Calculated properties

Mg2CdZn2Te5 [#160] by PET-OMat-S (machine-learned potential) -> lowest Γ-point phonon frequency excluding acoustic modes (imaginary reported as negative) 21.51 1/cm
Ag7Pt [#225] by PET-OMAD-S (machine-learned potential) -> lowest Γ-point phonon frequency excluding acoustic modes (imaginary reported as negative) 85.14 1/cm
InGa3P3Sb [P3m1], at 3 GPa by PBEsol+D3(BJ) -> lowest Γ-point phonon frequency excluding acoustic modes (imaginary reported as negative) 33.34 1/cm
Ag2RuBr6 [#225] by SevenNet-l3i5 (machine-learned potential) (remark: not the ground state) -> lowest Γ-point phonon frequency excluding acoustic modes (imaginary reported as negative) -75.23 1/cm
Pd2Cu2Sn [#107] by HSE06 -> lowest Γ-point phonon frequency excluding acoustic modes (imaginary reported as negative) 81.74 1/cm
Ti6In2O [#164] by r²SCAN -> lowest Γ-point phonon frequency excluding acoustic modes (imaginary reported as negative) 97.17 1/cm
Li2ClI [#122], ε_biax = +1.5% in the (001) plane by PBEsol -> lowest Γ-point phonon frequency excluding acoustic modes (imaginary reported as negative) 56.52 1/cm, one-third of the trace of the high-frequency dielectric tensor 3.016, n_avg (long-wavelength limit, mean over directions) 1.737, signed birefringence (nε − nω) 0.007
TaHfSi [#69] by PBEsol -> lowest Γ-point phonon frequency excluding acoustic modes (imaginary reported as negative) 110.4 1/cm, EPC constant λ 0.383, average distance an electron travels between collisions at 300 K 5.372 nm
KCdYF6 [P312] by PBEsol -> lowest Γ-point phonon frequency excluding acoustic modes (imaginary reported as negative) 58.87 1/cm, one-third of the trace of the high-frequency dielectric tensor 2.087, n_avg (long-wavelength limit, mean over directions) 1.444, signed birefringence (nε − nω) -0.079
Ti2Ru3IrAl2 [#119] by PET-MAD-S 1.6 (machine-learned potential) -> lowest Γ-point phonon frequency excluding acoustic modes (imaginary reported as negative) 133.9 1/cm
IrPdCuAl [#216], under uniaxial strain of +0.5% in the [110] direction by r²SCAN -> lowest Γ-point phonon frequency excluding acoustic modes (imaginary reported as negative) 155.0 1/cm
Ca2Tl3Al [#8] by r²SCAN -> lowest Γ-point phonon frequency excluding acoustic modes (imaginary reported as negative) 30.92 1/cm